Simulation summary

orthorhombic CuSrO2 by r2SCAN meta-GGA -> unit cell volume 228.0 Å³, number of formula units Z 4
fluorite CaF2 by DFT-LDA -> unit cell volume 151.5 Å³, number of atoms in the cell 12, volume per atom 12.62 Å³
ordered In0.5Ga0.5P0.75Sb0.25 (No. 160) by r2SCAN meta-GGA -> unit cell volume (hexagonal axes, 24 atoms) 603.0 Å³
HgCdS2 (Cm) by PET-MAD-S 1.6 (machine-learned potential) -> unit cell volume 412.4 Å³, number of formula units Z 4
FeRb2Se3 (No. 63) by r2SCAN+rVV10 -> unit cell volume (24 atoms) 718.1 Å³, volume per atom 29.92 Å³
Ga3Cu2NiZrSc2 (No. 46) by DFT (PBEsol) -> unit cell volume 560.2 Å³, number of atoms in the cell 36
GaCrVC (No. 164) by r2SCAN meta-GGA -> unit cell volume (8 atoms) 90.55 Å³
Ag3Y3Cd4Mg2 (No. 44) by HSE06 hybrid DFT -> unit cell volume 526.2 Å³, number of atoms in the cell 24, volume per atom 21.92 Å³
WHfSi2 (No. 123) by DFT (PBE) -> unit cell volume (Z = 1) 63.90 Å³
CuCo (No. 12) by EAM (force field) -> unit cell volume (8 atoms) 91.53 Å³, volume per atom 11.44 Å³
MoSrO4 (No. 15) by DFT (PBEsol) (remark: doubtful: it relaxed to a cell whose proportions differ from the given one's by over 8%) -> unit cell volume (Z = 4) 341.8 Å³
Th2Ni (I4/mcm) by DFT (PBE) -> unit cell volume 296.8 Å³, number of formula units Z 4
AlInO3 (No. 194) by PW91 -> unit cell volume (Z = 2) 113.8 Å³
FeCo2LiS4 (No. 7) by r2SCAN meta-GGA -> unit cell volume 300.5 Å³, number of atoms in the cell 16
CsCl-type CsI (No. 221) by r2SCAN+D3(BJ) -> unit cell volume 95.26 Å³, number of formula units Z 1, volume per atom 47.63 Å³
ferroelectric LiNbO3 (R3c) by DFT (PBE) -> unit cell volume (hexagonal axes) 325.6 Å³, number of formula units Z 6
CsCl-type CsBr by PBE+D3 -> unit cell volume (Z = 1) 84.69 Å³
Al2Ta5C3 (No. 166) by PET-OMAD-S (machine-learned potential) -> unit cell volume (hexagonal axes) 405.1 Å³, number of formula units Z 3
CdVI4 (No. 12) by rVV10 -> unit cell volume 414.3 Å³, number of formula units Z 2, volume per atom 34.53 Å³
GeIn2Te4 (No. 160) by optB88-vdW -> unit cell volume (hexagonal axes) 650.1 Å³, number of formula units Z 3
ordered In0.75Al0.25P0.75As0.25 (No. 156) by r2SCAN meta-GGA -> unit cell volume 199.9 Å³, number of atoms in the cell 8
Sc6Sr2O3 (No. 139) by r2SCAN meta-GGA -> unit cell volume (Z = 2) 438.2 Å³, volume per atom 19.92 Å³
Al (No. 191) by EAM (force field) -> unit cell volume 53.59 Å³, number of atoms in the cell 3
PtRhCu2 (No. 139) by r2SCAN meta-GGA -> unit cell volume (Z = 2) 104.9 Å³, volume per atom 13.12 Å³
Ta6C3N (No. 146) by r2SCAN meta-GGA -> unit cell volume (hexagonal axes, 30 atoms) 379.5 Å³
AlPd2Y (No. 194) by DFT (PBEsol) -> unit cell volume 146.1 Å³, number of atoms in the cell 8
Hf3BC3 (P4/mmm) by MS-B86bl -> unit cell volume 82.83 Å³, number of atoms in the cell 7, volume per atom 11.83 Å³
RbClF6 (No. 166) by HSE06 hybrid DFT -> unit cell volume (hexagonal axes) 404.9 Å³, number of formula units Z 3
Al2La2S (No. 12) by DFT (PBEsol) -> unit cell volume 246.5 Å³, number of formula units Z 2, volume per atom 24.65 Å³
H2HgGeO4 (No. 26) by r2SCAN meta-GGA -> unit cell volume 157.0 Å³, number of formula units Z 2
CoNiGeSi (P21) by DFT (PBEsol) -> unit cell volume 92.53 Å³, number of atoms in the cell 8
TiHfSr2O6 (No. 25) by DFT (PBEsol) -> unit cell volume 129.1 Å³, number of formula units Z 1, volume per atom 12.91 Å³